First-principles data

Q: What does r²SCAN give for HfCoNiGa (F-43m)?
A: The mean net atomic charge of Hf from Bader analysis is 1.50 e, the mean net atomic charge of Co from Bader analysis is -0.59 e, the mean net atomic charge of Ni from Bader analysis is -0.79 e and the mean net atomic charge of Ga from Bader analysis is -0.11 e.

Q: What does r2SCAN+U give for MnCrO3 (P-1)?
A: The calculated E_g^dir is 1.44 eV.